Calculated properties

When SSc$_3$Se$_2$ (space group #63) is calculated with PBEsol, the conventional cell volume is 456.5 Å³, the number of atoms in the cell is 24 and the volume per atom is 19.02 Å³.